crystal  space group  theory  remark  result
TaNi$_{3}$(010) (Pmmn)/LaOF(100) (P4/nmm)  -  r2SCAN+rVV10  this method failed a lab check: work of separation  work of separation (WoS) 2.09 J/m2
AgCuHgSiSe$_{4}$  I-4  HSE06 with spin–orbit coupling  -  undoped thermopower at 600 K with ∇T along a -502 μV K⁻¹; undoped thermopower at 900 K with ∇T along a -330 μV K⁻¹; undoped c-axis Seebeck coefficient at 600 K -454 μV K⁻¹; undoped c-axis Seebeck coefficient at 900 K -292 μV K⁻¹